Calculated properties

Q: What does r2SCAN+rVV10 give for Eu4As2O (No. 139)?
A: The states at the Fermi level per eV per atom of its element (Eu 5d) is 0.044, the states at the Fermi level per eV per atom of its element (Eu 4f) is 0.087, the states at the Fermi level per eV per atom of its element (As 4s) is 0.003, the states at the Fermi level per eV per atom of its element (As 4p) is 0.021 and the states at the Fermi level per eV per atom of its element (O 2p) is 0.017.

Q: What does r2SCAN give for Heusler Ni2TiIn?
A: The states at the Fermi level per eV per atom of its element (Ni 3d) is 0.80, the states at the Fermi level per eV per atom of its element (Ti 3d) is 1.31, the states at the Fermi level per eV per atom of its element (In 5s) is 0.024 and the states at the Fermi level per eV per atom of its element (In 5p) is 0.34.

Q: What does r2SCAN give for magnesium ruthenium silicide (MgRu2Si) (No. 225)?
A: The states at the Fermi level per eV per atom of its element (Ru 4d) is 1.39 and the states at the Fermi level per eV per atom of its element (Si 3p) is 0.17.

Q: What does r2SCAN give for scandium vanadium arsenide (ScVAs) (No. 62)?
A: The states at the Fermi level per eV per atom of its element (Sc 3d) is 0.61, the states at the Fermi level per eV per atom of its element (V 3d) is 0.78, the states at the Fermi level per eV per atom of its element (As 4s) is 0.006 and the states at the Fermi level per eV per atom of its element (As 4p) is 0.056.

Q: What does r2SCAN give for SrRhPtGe2 (P4/nmm)?
A: The states at the Fermi level per eV per atom of its element (Sr 4d) is 0.38, the states at the Fermi level per eV per atom of its element (Rh 4d) is 0.32, the states at the Fermi level per eV per atom of its element (Pt 5d) is 0.28, the states at the Fermi level per eV per atom of its element (Ge 4s) is 0.049 and the states at the Fermi level per eV per atom of its element (Ge 4p) is 0.37.

Q: What does r2SCAN give for yttrium palladium zinc silicide (YPdZnSi2) (No. 119)?
A: The states at the Fermi level per eV per atom of its element (Y 4d) is 0.36, the states at the Fermi level per eV per atom of its element (Pd 4d) is 0.12, the states at the Fermi level per eV per atom of its element (Zn 3d) is 0.009 and the states at the Fermi level per eV per atom of its element (Si 3p) is 0.17.

Task: estimate the r2SCAN+U result for potassium plutonium fluoride (KPu2F6) (No. 139).
Answer: states at the Fermi level per eV per atom of its element (Pu 6d) 0.034, states at the Fermi level per eV per atom of its element (Pu 5f) 3.00 and states at the Fermi level per eV per atom of its element (F 2p) 0.018

Q: What does r2SCAN give for lanthanum copper arsenide (LaCuAs2) (No. 139)?
A: The states at the Fermi level per eV per atom of its element (La 5d) is 0.14, the states at the Fermi level per eV per atom of its element (La 4f) is 0.059, the states at the Fermi level per eV per atom of its element (Cu 3d) is 0.12, the states at the Fermi level per eV per atom of its element (As 4s) is 0.015 and the states at the Fermi level per eV per atom of its element (As 4p) is 0.26.

Task: estimate the r2SCAN result for platinum gallium germanide (PtGaGe) (No. 216).
Answer: states at the Fermi level per eV per atom of its element (Pt 5d) 0.15, states at the Fermi level per eV per atom of its element (Ga 4s) 0.051, states at the Fermi level per eV per atom of its element (Ga 4p) 0.25, states at the Fermi level per eV per atom of its element (Ge 4s) 0.044 and states at the Fermi level per eV per atom of its element (Ge 4p) 0.38

Task: estimate the r2SCAN result for magnesium rhodium silicide (Mg2RhSi2) (No. 127).
Answer: states at the Fermi level per eV per atom of its element (Rh 4d) 0.26 and states at the Fermi level per eV per atom of its element (Si 3p) 0.22

Q: What does r2SCAN give for Sr3Rh7Sn2 (R-3m)?
A: The states at the Fermi level per eV per atom of its element (Sr 4d) is 0.27, the states at the Fermi level per eV per atom of its element (Rh 4d) is 1.05, the states at the Fermi level per eV per atom of its element (Sn 5s) is 0.10 and the states at the Fermi level per eV per atom of its element (Sn 5p) is 0.27.

Task: estimate the r2SCAN result for scandium selenide (Sc5Se7) (No. 12).
Answer: states at the Fermi level per eV per atom of its element (Sc 3d) 0.49 and states at the Fermi level per eV per atom of its element (Se 4p) 0.027

Q: What does r2SCAN give for Ca2Pd4Sn3 intermetallic (No. 64)?
A: The states at the Fermi level per eV per atom of its element (Ca 3d) is 0.29, the states at the Fermi level per eV per atom of its element (Pd 4d) is 0.22, the states at the Fermi level per eV per atom of its element (Sn 5s) is 0.065 and the states at the Fermi level per eV per atom of its element (Sn 5p) is 0.48.

Q: What does r2SCAN give for Ca4AgIn intermetallic (No. 11)?
A: The states at the Fermi level per eV per atom of its element (Ca 3d) is 0.53, the states at the Fermi level per eV per atom of its element (Ag 4d) is 0.021, the states at the Fermi level per eV per atom of its element (In 5s) is 0.021 and the states at the Fermi level per eV per atom of its element (In 5p) is 0.90.

Q: What does r2SCAN give for Zr3C2 (C2/m)?
A: The states at the Fermi level per eV per atom of its element (Zr 4d) is 0.54 and the states at the Fermi level per eV per atom of its element (C 2p) is 0.081.

Q: What does r2SCAN give for W2OsB2 (Pnnm)?
A: The states at the Fermi level per eV per atom of its element (W 5d) is 0.67, the states at the Fermi level per eV per atom of its element (Os 5d) is 0.74 and the states at the Fermi level per eV per atom of its element (B 2p) is 0.095.